DFT results

formula  space group  functional  result
NaVWCl6  P312  r2SCAN+U  unit cell volume 215.6 Å³; number of formula units Z 1
La4SnSi  P-1  r2SCAN  unit cell volume 387.7 Å³; number of formula units Z 2; volume per atom 32.31 Å³
m-hafnium(IV) oxide  -  PBEsol  unit cell volume 135.4 Å³; number of atoms in the cell 12
Ga2Ge2S7  Cmc21  r2SCAN  unit cell volume 1010 Å³; number of atoms in the cell 44
rock-salt scandium(III) nitride  Fm-3m  PBE  unit cell volume (Z = 4) 92.04 Å³; volume per atom 11.51 Å³
Pb2Sn2TeSSe2  Pm  PET-OMAD-S (machine-learned potential)  unit cell volume 226.6 Å³; number of atoms in the cell 8
orthorhombic Ag3 Ru5  Amm2  r2SCAN  unit cell volume (16 atoms) 243.5 Å³
Pt3Au  Pmmm  PBEsol  unit cell volume 62.00 Å³; number of atoms in the cell 4
hexagonal Lu3 Sc5 Te1  P-62m  PBE  unit cell volume 233.6 Å³; number of formula units Z 1
NaSnH  P21/m  r2SCAN  unit cell volume (Z = 2) 129.9 Å³; volume per atom 21.65 Å³
rhombohedral Hf2 In1 N1  R3m  PBEsol  unit cell volume (hexagonal axes) 197.2 Å³; number of atoms in the cell 12
hexagonal Cu2 Ga3 Sc1  P6/mmm  r2SCAN  unit cell volume 91.83 Å³; number of atoms in the cell 6; volume per atom 15.31 Å³
Ga2SbBi  P-4m2  r2SCAN  unit cell volume (Z = 1) 121.6 Å³
hexagonal Lu1 N2 Nb1  P6_3/mmc  r2SCAN  unit cell volume (8 atoms) 93.20 Å³; volume per atom 11.65 Å³
hexagonal Fe1 La1 Ni4  P-6m2  PBEsol  unit cell volume 83.80 Å³; number of formula units Z 1
monoclinic Al2 La2 S3 Se1  Pm  HSE06  unit cell volume 176.9 Å³; number of formula units Z 1; volume per atom 22.12 Å³
tetragonal Fr1 Li1 Te1  P4/nmm  r2SCAN  unit cell volume (6 atoms) 220.1 Å³; volume per atom 36.68 Å³
HCoS2  Cmcm  PBEsol  unit cell volume 214.7 Å³; number of atoms in the cell 16
cubic N4 Sc1 Zr3  Pm-3m  PBEsol  unit cell volume (8 atoms) 92.96 Å³
monoclinic I1 Rh1 Se1  P2_1/m  r2SCAN+D3(BJ)  unit cell volume (6 atoms) 153.5 Å³
YScN2  P3m1  LDA  unit cell volume (Z = 1) 59.15 Å³
orthorhombic CaZrO3  Pnma  B3LYP  unit cell volume (20 atoms) 262.8 Å³
hexagonal Mo1 Ni3  P6_3/mmc  EAM (force field)  unit cell volume (8 atoms) 95.21 Å³; volume per atom 11.90 Å³
tetragonal Al2 Co3 Mg1  P4/mmm  PET-OMat-S (machine-learned potential)  unit cell volume 73.64 Å³; number of atoms in the cell 6
triclinic C16H4Cl4N4  P-1  r2SCAN+D3(BJ)  unit cell volume (28 atoms) 350.6 Å³; volume per atom 12.52 Å³
tetragonal As4 Pb1 Si1 Zn2  I-4  r2SCAN  unit cell volume 383.2 Å³; number of formula units Z 2
trigonal Al2 As3 Ga2 P1  P3m1  PBEsol  unit cell volume 176.9 Å³; number of atoms in the cell 8; volume per atom 22.11 Å³
rhombohedral Mo2 Ta1 Ti2  R-3m  LDA  unit cell volume (hexagonal axes, 15 atoms) 233.3 Å³
orthorhombic nickel monogermanide  Pnma  MACE-MPA-0 (machine-learned potential)  unit cell volume (Z = 4) 109.7 Å³
monoclinic Cd3 Hg6 Se4 Te8 Zn3  C2  PBEsol  unit cell volume (Z = 2) 1472 Å³
orthorhombic Pd1 V1  Pnma  SevenNet-l3i5 (machine-learned potential)  unit cell volume 229.8 Å³; number of formula units Z 8
Ba3SrMg4  P4/mmm  LDA  unit cell volume 289.5 Å³; number of formula units Z 1